crystal	symmetry	system	theory	result
LaMnCo2	R-3m, no. 166	-	DFT-r2SCAN	volume 19.7 Å³/atom
wurtzite-derived zinc titanium nitride	-	-	DFT-r2SCAN	elastic constant (C44) 64.3 GPa; elastic constant (C55) 59.4 GPa; elastic constant (C66) 64.3 GPa
Mn2Co3Al	Cmmm, no. 65	(100) surface plane, 7.9-Å-thick slab	DFT-r2SCAN	work function 4.44 eV
Ni3InSnSe2	R-3m, no. 166	-	DFT-r2SCAN	mean Bader charge (Ni) -0.01 e; mean Bader charge (In) 0.70 e; mean Bader charge (Sn) 0.59 e; mean Bader charge (Se) -0.63 e